Computed values

## TiV₃O₈ in P1, #1
r²SCAN+U results
onset of opposite-spin states below the top of the valence band: 2.18 eV
spin splitting between the conduction band edges: 0.84 eV

## Ni₂P₂Se₃S₃(112) in P1, #1, outermost layer S (out of PS), subsurface Se, Ni, P (out of PS) and S, from the bulk band edges
r²SCAN+rVV10 results
surface electron affinity χ: 4.54 eV

## TlBa₄SbO₈ in Cmmm, #65
r²SCAN shifted to the HSE06 gap results
direct-transition absorption onset at α = 1 × 10⁴ cm⁻¹: 4.10 eV
calculated excess of the optical onset over the energy gap: 0.82 eV
direct-transition absorption onset at α = 10 × 10⁴ cm⁻¹: 4.49 eV
absorption coefficient at 589 nm from direct transitions: 0.00 per μm
ideal solar conversion efficiency of a 0.5 micron thick PV cell without phonon-assisted absorption: 0.0 %

## Ga2AlAs3 in I-4m2
PET-OMat-S (machine-learned potential) results
remark: without LO-TO splitting
top zone-centre optical mode: 364 cm^-1

## AgAlSe2 in P3m1
DFT-r2SCAN results
splitting of the top two valence bands: 0.09 eV

## La2Ir3CuGa4 in P-4m2
DFT-r2SCAN results
imaginary dielectric function ε2 (interband only) at 3 eV: 12
imaginary dielectric function ε2 (interband only) at 5 eV: 7.5

## Hf₂ZrPdCu₂Al₃ in Amm2, #38
DFT-r2SCAN results
Fermi-level DOS projected onto Hf 5d orbitals (per eV per Hf atom): 0.69
Fermi-level DOS projected onto Zr 4d orbitals (per eV per Zr atom): 0.76
Fermi-level DOS projected onto Pd 4d orbitals (per eV per Pd atom): 0.10
Fermi-level DOS projected onto Cu 3d orbitals (per eV per Cu atom): 0.15
Fermi-level DOS projected onto Al 3p orbitals (per eV per Al atom): 0.20

## C₈H₁₆Cl₂S₂Se in C2/c, #15
r²SCAN+rVV10 results
average electron effective mass: 1.80 m_e

## LiSi₂N₃ in Cmc2₁, #36, Li-site vacancy
r²SCAN with HSE06 band edges results
remark: further charges may be stable
PL band width W(300 K) for electron capture by the 0 state: 0.70 eV

## Ti5RhGa2 in I4/mmm
DFT-r2SCAN results
rhodium electric field gradient (Vzz): 8.93 ×10²¹ V/m²
Rh quadrupolar asymmetry parameter ηQ: 0.04
gallium electric field gradient (Vzz): -2.06 ×10²¹ V/m²
Ga quadrupolar asymmetry parameter ηQ: 0.08
abs(CQ) for Ga: 8.52 MHz
position of the highest-frequency peak in the gallium NQR spectrum: 4.27 MHz

## romarchite (SnO), Sn-site vacancy adjacent to a K dopant on a Sn site
DFT-r2SCAN results
association energy for K_Sn¹⁻ + V_Sn²⁻ -> (K_Sn-V_Sn)³⁻ (positive = bound): -0.14 eV

## In₃SnO₆ in R-3, #148
DFT-r2SCAN results
magnetic moment: 0.00 Bohr magnetons per atom